Formula & Symmetry & Functional & Result \\
\hline
RaSnCl6 & R-3 & PET-MAD-S 1.6+D3(BJ) (machine-learned potential) & volume of the conventional unit cell (hexagonal axes) 643.1 Å³; number of formula units Z 3; volume per atom 26.80 Å³ \\
Al2 Co3 Y1 & P6/mmm, #191 & DFT (r2SCAN) & cell volume (18 atoms) 267.8 Å³ \\